DFT results

Ga4Mn [Im-3m] / GGA-PBE / unit-cell volume: 177.1 Å³ / number of atoms in the cell: 10
As2CsKP [Fmmm] / r²SCAN+rVV10 / unit-cell volume: 1349 Å³ / number of atoms in the cell: 40
KNa2Nb2O9Ta [Pm] / MACE-MPA-0+D3(BJ) (machine-learned potential) / unit-cell volume: 192.9 Å³ / number of atoms in the cell: 15
Zn3InAlSe6 [R3] / PET-OMat-S (machine-learned potential) / unit-cell volume (hexagonal axes): 846.3 Å³ / number of formula units Z: 3
SrMgF4 [P21] / BLYP / unit-cell volume (72 atoms): 1022 Å³
NaAuRe2O8 [I-4] / r²SCAN / unit-cell volume (Z = 2): 332.4 Å³ / volume per atom: 13.85 Å³
HfMo6Nb5 [P-3m1] / GGA-PBEsol / unit-cell volume: 197.8 Å³ / number of formula units Z: 1
Hg2MgS3 [Cc] / GGA-PBEsol / unit-cell volume (24 atoms): 586.4 Å³